| Compound | Space group | Functional | Frequency ω of the strongest infrared-active mode [cm^-1] | Band strength A of the most intense IR absorption [km/mol] | sum of IR intensities [km/mol] | Highest polar LO phonon frequency [cm^-1] |
|---|---|---|---|---|---|---|
| In2CaP2 | P63/mmc | r²SCAN | 259 | 1935 | 3027 | 328 |
| Ba2ZrSe4 | I4/mmm | r2SCAN+rVV10 and r2SCAN | 249 | 1746 | 4145 | 307 |
| alpha-trigermanium tetranitride | - | r²SCAN | 725 | 2953 | 7161 | 909 |
| IrTa(PO4)3 | P1 | r2SCAN and HSE06 | 943 | 3349 | 24384 | 1247 |
| InMg2AgS4 | I-42m | r²SCAN | 344 | 758 | 2525 | 391 |
| BiAsSe3 | R3m | r2SCAN+rVV10 and r2SCAN | 31 | 2390 | 4140 | 221 |
| red copper oxide | Cmcm | r²SCAN | 671 | 205 | 542 | 697 |
| cubic caesium manganese fluoride | Pm-3m | r2SCAN+U and HSE06 | 197 | 762 | 1155 | 402 |
| potassium scandium double molybdate | P-3m1 | r²SCAN | 794 | 6669 | 11677 | 976 |
| TiSc2MnO6 | R3 | r2SCAN+U and HSE06 | 416 | 2950 | 12191 | 753 |
| maricite-type VMnAgO4 | - | r2SCAN+U and HSE06 | 792 | 1394 | 5339 | 901 |
| La2BaSe4 | I-42d | r2SCAN+rVV10 and r2SCAN | 152 | 422 | 1983 | 210 |